{"compound": "ordered AlSb₀.₇₅As₀.₂₅", "space_group": "P4̄3m, #215", "method": "PBE0", "remark": "doubtful: it includes the strain energy of another functional's geometry", "energy of mixing from AlAs and AlSb in the F-43m structure [meV/atom]": 28.16}